Simulation summary

formula; symmetry; theory; result
orthorhombic CuSn2Sr; No. 63; DFT-PBE; "unit cell volume 418.6 Å³; number of formula units Z 4"
trigonal As2CaZn2; No. 164; DFT-PBEsol; "unit cell volume 102.0 Å³; number of formula units Z 1"
tetragonal silver(II) oxide (AgO); No. 131; DFT-r2SCAN; unit cell volume (Z = 2) 58.08 Å³
monoclinic CGe3; No. 8; PET-OMat-S (machine-learned potential); unit cell volume (24 atoms) 419.8 Å³
tetragonal Mn5TiV4; No. 123; DFT-r2SCAN; "unit cell volume 131.7 Å³; number of atoms in the cell 10"
cubic AlIrTiW; No. 216; optB88-vdW; unit cell volume (Z = 4) 243.9 Å³
tetragonal Ag4In3; No. 107; DFT-r2SCAN; "unit cell volume 285.1 Å³; number of atoms in the cell 14"
cinnabar-type HgSe; P3221; PBE+D3(BJ); "unit cell volume 155.0 Å³; number of atoms in the cell 6"